compound; symmetry; system; functional; result
C15b ZrCu5; -; -; r2SCAN with the coupling to phonons; r2SCAN electronic specific heat coefficient γ, including any spin-orbit correction 12.37 mJ/(mol K²)
Rb3Na2Hg9; Immm; -; Eliashberg theory (on r2SCAN's linear response, with PBEsol's spin-orbit correction); "r2SCAN electronic specific heat coefficient γ, including any spin-orbit correction 24.63 mJ/(mol K²); anisotropic Eliashberg Tc with the r2SCAN functional (incl. SOC correction, if any) 0.9 K; electron-phonon interaction constant λ 0.63; superconducting critical temperature Tc from the isotropic Eliashberg equations 0.8 K; r2SCAN London penetration depth λL in the clean limit, including any SOC correction 94 nm; coherence length ξ of the defect-free superconductor from r2SCAN, with any correction for spin-orbit interaction 462 nm"
Sc5GeS4; I4/m, no. 87; -; r2SCAN with the coupling to phonons; r2SCAN electronic specific heat coefficient γ, including any spin-orbit correction 14.21 mJ/(mol K²)
Mo3B4; Immm; -; r2SCAN with the coupling to phonons; r2SCAN electronic specific heat coefficient γ, including any spin-orbit correction 13.14 mJ/(mol K²)
InNb6N3; P6_3/mmc, no. 194; spin-orbit: if heavy; r2SCAN with the coupling to phonons; r2SCAN electronic specific heat coefficient γ, including any spin-orbit correction 22.70 mJ/(mol K²)
Sr2CaRh; Pnma; spin-orbit: if heavy; r2SCAN with the coupling to phonons; r2SCAN electronic specific heat coefficient γ, including any spin-orbit correction 5.28 mJ/(mol K²)
Zr5AgSb3; P6_3/mcm, no. 193; -; Eliashberg theory (on r2SCAN's linear response, with PBEsol's spin-orbit correction); "r2SCAN electronic specific heat coefficient γ, including any spin-orbit correction 11.79 mJ/(mol K²); anisotropic Eliashberg Tc with the r2SCAN functional (incl. SOC correction, if any) 0.0 K; electron-phonon interaction constant λ 0.29; r2SCAN superconducting transition temperature from isotropic Eliashberg theory including any spin-orbit correction 0.0 K; λ × mean-squared phonon energy from r2SCAN (SOC correction included, if any) 79 meV²; Allen–Dynes logarithmic average frequency 14.4 meV"
Ca3B7C13; Pmm2; spin-orbit: if heavy; r2SCAN with the coupling to phonons; r2SCAN electronic specific heat coefficient γ, including any spin-orbit correction 18.59 mJ/(mol K²)